Simulation summary

compound & symmetry & functional & total magnetization excluding the 4f moments of thulium [μB per formula unit] \\
\hline
TmGdH$_{2}$Cl$_{4}$ & P$\bar{6}$m2, No. 187 & r2SCAN+rVV10 & 0.00 \\